Simulation summary

We ran r²SCAN+rVV10 on Pb3O(BO3)F (Pbcm) and found that its energy above the convex hull is 4 meV per atom, its cohesive energy Ec is 5.00 eV per atom, its ρ is 8.16 g/cc and its formation energy with SOC is -1.805 eV per atom.
We ran r²SCAN+rVV10 on Ca2CdI6 (C2/m) and found that its energy above the convex hull is 10 meV per atom, its cohesive energy Ec is 3.07 eV per atom, its ρ is 4.54 g/cc and its formation energy with SOC is -1.442 eV per atom.
When Li4Co2OF7 (Pc) is calculated with r²SCAN+U, the energy above the convex hull is 63 meV per atom and the ρ is 3.41 g/cc.
We ran r2SCAN meta-GGA on TbHS (P-6m2) (remark: 4f levels left out) and found that its energy above the convex hull is 0.0 meV per atom and its ρ is 6.94 g/cc.
We ran r2SCAN meta-GGA on SrZnPF (P4/nmm) and found that its energy above the convex hull is 0.0 meV per atom, its cohesive energy Ec is 4.00 eV per atom and its ρ is 4.64 g/cc.
When Ba6P3Br2Cl (P-3m1) is calculated with r²SCAN+rVV10, the energy above the convex hull is 0.0 meV per atom, the cohesive energy Ec is 4.26 eV per atom and the ρ is 4.26 g/cc.
When Sr5Ca3Mn5Ti3O24 (P1) is calculated with r²SCAN+U, the energy above the convex hull is 31 meV per atom and the ρ is 5.09 g/cc.
When TlHg6Se4Br5 (I4/m) is calculated with r²SCAN+rVV10, the energy above the convex hull is 1 meV per atom, the cohesive energy Ec is 2.07 eV per atom, the ρ is 7.65 g/cc and the formation energy with SOC is -0.493 eV per atom.
We ran r²SCAN+rVV10 on K2ZrSe2S (C2/c) and found that its energy above the convex hull is 36 meV per atom, its cohesive energy Ec is 4.32 eV per atom and its ρ is 3.24 g/cc.
We ran r²SCAN+rVV10 on KHg2(SO3)Cl3 (Cmc21) and found that its energy above the convex hull is 55 meV per atom, its cohesive energy Ec is 3.07 eV per atom, its ρ is 4.93 g/cc and its formation energy with SOC is -1.275 eV per atom.
When C14H11BrN2O4 (P-1) is calculated with r²SCAN+rVV10, the energy above the convex hull is 369 meV per atom, the cohesive energy Ec is 5.02 eV per atom and the ρ is 1.85 g/cc.
When Co2(TeO3)Br2 (Pccn) is calculated with r²SCAN+U+rVV10, the energy above the convex hull is 2 meV per atom, the ρ is 4.73 g/cc and the formation energy with SOC is -1.026 eV per atom.